DFT results

compound; symmetry; case; method; remark; result
TiCr6Mn2; C2/m; -; r2SCAN meta-GGA; -; "volume dependence of the magnetic moment, ∂ln m/∂ln V 1.70; bulk modulus 75.8 GPa"
BaAlCuS3; Cmcm; -; PET-OMAD-S (machine-learned potential); -; formation energy per atom -1.22 eV/atom
NbMo2ReS8; Pmm2; substitutional phosphorus on the sulfur site (next to 1 Mo and 2 Re), 1 in 16; rVV10; -; energy of substitution 0.34 eV
AgInSiSe4; I-4; -; r2SCAN+rVV10; -; formation energy per atom -0.50 eV/atom
Rb3Sr2PaS6; C2/m; -; r2SCAN+rVV10 shifted to the HSE06 gap; -; "long-wavelength refractive index 2.04; clamped-ion dielectric permittivity ε(∞) 4.16; index of refraction at 589 nm 2.12; long-wavelength birefringence 0.045; double refraction for 589 nm light 0.056; Abbe number Vd 16"
Ga2SiTe; I-42d; -; r2SCAN+rVV10; -; "Ga-projected mean phonon frequency 155 cm-1; Si-projected mean phonon frequency 322 cm-1; Te-projected mean phonon frequency 114 cm-1"
Bi(SH)S; Pnma; -; r2SCAN+rVV10; -; "effective mass of electrons along the crystallographic b axis 0.23 mₑ; electron effective mass along c 0.72 mₑ; electron effective mass me* along the a direction 1.0 mₑ"
CuSn2As3; Cc; -; r2SCAN + SOC; The undoped crystal's own electrons and holes change the coefficient by 10 μV/K or more up to 10¹⁹ per cm³ at 300 K, up to 10²⁰ at 600 K and up to 10²⁰ at 900 K, and the second set's often at heavier doping and lower temperature too. Those values, of which some even have their sign reversed, hang on the overlap, and on giving electrons and holes the same relaxation time. r2SCAN can close a real gap; "smallest eigenvalue of the σ/τ tensor at zero doping and 300 K 1.3 ×10¹⁸ per Ω m s; smallest eigenvalue of the σ/τ tensor at zero doping and 600 K 4.2 ×10¹⁸ per Ω m s; smallest eigenvalue of the σ/τ tensor at zero doping and 900 K 9.0 ×10¹⁸ per Ω m s"
K4Y3NpSe8; R-3m; -; r2SCAN+rVV10; -; unsigned on-site spin magnetic moment (Np, w/ SOC) 3.58 μB
TaCo3; P63/mmc; (0001) facet, 8.2 Å film; GGA-PBEsol; -; "average DOS within approximately ±0.2 eV of the Fermi level 0.893 states/eV per atom; spin polarisation of the electronic states near the Fermi level -71.16 %; largest local spin magnetic moment μ_spin 1.070 μB"
Mg4TaN4; P-1; -; r2SCAN meta-GGA; -; "ρ 5.29 g/cc; energy relative to competing phases 85 meV per atom"
Ba2Al9; Cmcm; -; r2SCAN meta-GGA; -; "G 32 GPa; elastic modulus 81 GPa"
WICl3; C2/m; -; r2SCAN+U+rVV10 shifted to the HSE06 gap; -; "calculated E_onset − Eg 0.15 eV; lowest photon energy with direct absorption coefficient α_dir ≥ 10 μm⁻¹ 2.88 eV; absorption coefficient at 589 nm from direct transitions 6.7 per μm; η_max of an ideal 0.5 μm thick solar cell (direct transitions only) 27.7 %"
PHS2; Pna21; -; r2SCAN+rVV10 shifted to the HSE06 gap; -; "lowest photon energy with direct absorption coefficient α_dir ≥ 1 μm⁻¹ 3.60 eV; calculated E_onset − Eg 0.13 eV; lowest photon energy with direct absorption coefficient α_dir ≥ 10 μm⁻¹ 3.85 eV; absorption coefficient at 589 nm from direct transitions 0.00 per μm; η_max of an ideal 0.5 μm thick solar cell (direct transitions only) 0.8 %"
Rh2CoAl3; P4/mmm; -; r2SCAN meta-GGA; without LO-TO splitting; highest phonon wavenumber at q = 0 (without LO–TO splitting) 424 cm-1
ZrTe4; P4/mcc; -; r2SCAN+rVV10; -; calculated energy band gap 0.00 eV
Mn8Al19; Cm; no spin; r2SCAN meta-GGA; -; average volume per atom 13.8 A^3/atom
FeSn2(BO3)2; C2/m; -; r2SCAN+U+rVV10; -; "magnitude of CQ(B) 2.67 MHz; highest ν_NQR(B) 1.33 MHz"
BaSrPdAg; F-43m; -; GGA-PBEsol; without LO-TO splitting; highest phonon wavenumber at q = 0 (without LO–TO splitting) 112 cm-1
Hf7ZrO16; P-1; -; r2SCAN meta-GGA; -; "ρ 9.55 g/cc; energy relative to competing phases 0 meV per atom; crystal binding energy relative to isolated atoms 7.78 eV/atom"
SrSnV2O8; C2/c; substitutional fluorine on the oxygen site, site 8f at 0.04 0.28 0.09, in the growth that favours it most; r2SCAN with HSE06 band edges; -; defect formation enthalpy with the Fermi energy at midgap 0.30 eV
LiTlPaSe3; P21/m; -; HSE06 hybrid DFT; -; calculated energy band gap 2.25 eV
MoFe3Pt12; P4/mmm; -; r2SCAN meta-GGA; -; "Bader volume averaged over Mo sites 12.0 Å^3; Bader volume averaged over Fe sites 9.6 Å^3; Bader volume averaged over Pt sites 16.3 Å^3"
C6H16Cl2N2O3; P21; -; r2SCAN+rVV10; -; "effective hole mass parallel to a 4.5 mₑ; hole mass along the b-axis 11 mₑ; effective mass of holes along c* 18 mₑ"